DFT results

compound	symmetry	theory	maximum thickness-shear electromechanical coupling coefficient k² [%]	maximum e$_{31}$,f of a clamped film [C/m²]	maximum energy harvesting figure of merit [GPa]
strontium palladium rhodium oxide (SrPdRhO$_6$)	P312	r²SCAN and HSE06	0.6	0.33	0.57
CdZnGe$_2$As$_4$	I$\bar{4}$	r²SCAN	0.2	0.21	0.3